First-principles data

r2SCAN run on BiZnY4 (space group No. 216) finished: unit-cell volume (Z = 16) = 2761 Å³
HSE06 run on Sr2CaPbTe4 (space group P2/m) finished: unit-cell volume (8 atoms) = 285.2 Å³
PET-OMAD-S (machine-learned potential) run on Hg4CdSe2S3 (space group No. 5) finished: unit-cell volume = 530.5 Å³, number of atoms in the cell = 20, volume per atom = 26.53 Å³
r2SCAN run on CuCaF4 (space group No. 140) finished: unit-cell volume = 298.8 Å³, number of atoms in the cell = 24
PET-OMat-S (machine-learned potential) run on GeTe (space group P63/mmc) finished: unit-cell volume = 110.9 Å³, number of formula units Z = 2
r²SCAN+U run on Mo2O5 (space group No. 2) finished: unit-cell volume (Z = 2) = 216.4 Å³
BLYP run on cubic perovskite CdCsBr3 finished: unit-cell volume (Z = 1) = 189.0 Å³
LC-ωPBE run on Pb3Ge2S2Se3 (space group No. 160) finished: unit-cell volume (hexagonal axes, 30 atoms) = 776.5 Å³
r²SCAN+rVV10 run on tetragonal InTlSe2 finished: unit-cell volume (Z = 4) = 445.6 Å³, volume per atom = 27.85 Å³
PBEsol run on Mo6BaKTe6 (space group No. 174) finished: unit-cell volume (14 atoms) = 355.0 Å³, volume per atom = 25.36 Å³
r2SCAN run on CdAg2SiTe4 (space group No. 5) finished: unit-cell volume = 505.3 Å³, number of formula units Z = 2
r2SCAN run on Zn4Zr3Sc (space group No. 123) finished: unit-cell volume (8 atoms) = 146.9 Å³
CHGNet 0.3.0 (machine-learned potential) run on Ta2O5 (space group No. 139) finished: unit-cell volume (Z = 2) = 268.6 Å³
r²SCAN+SOC run on V2O5 (space group No. 166) (remark: doubtful: it relaxed to a cell whose proportions differ from the given one's by over 8%) finished: unit-cell volume (hexagonal axes) = 328.3 Å³, number of atoms in the cell = 21
r²SCAN+U run on MoBa2F7 (space group No. 1) finished: unit-cell volume = 324.2 Å³, number of formula units Z = 2, volume per atom = 16.21 Å³
r2SCAN run on InCu2BSe4 (space group No. 82) finished: unit-cell volume = 329.4 Å³, number of formula units Z = 2, volume per atom = 20.59 Å³
MS1 run on CsO2Cl (space group Cmcm) finished: unit-cell volume (16 atoms) = 392.8 Å³
PET-OMat-S (machine-learned potential) run on bcc Co finished: unit-cell volume = 22.02 Å³, number of atoms in the cell = 2
r²SCAN+rVV10 run on VPS4 (space group No. 12) finished: unit-cell volume (12 atoms) = 219.2 Å³
r²SCAN+rVV10 run on CuNaO (space group No. 139) finished: unit-cell volume = 351.4 Å³, number of formula units Z = 8
LDA run on Ba3P2O2S6 (space group No. 164) finished: unit-cell volume = 296.9 Å³, number of atoms in the cell = 13
HISS+SOC run on PbZnK2O4 (space group No. 10) finished: unit-cell volume = 111.4 Å³, number of atoms in the cell = 8, volume per atom = 13.92 Å³
r2SCAN run on chalcopyrite CuBSe2 (space group I-42d) finished: unit-cell volume (16 atoms) = 270.5 Å³
PBEsol run on NiIr2FeTi4 (space group No. 166) finished: unit-cell volume (hexagonal axes, Z = 3) = 331.0 Å³, volume per atom = 13.79 Å³